r2SCAN, of the electrons alone run on BeF₆Sn₂ (space group #5) finished: n_max − n_min = 0.134, refractive index n = 1.703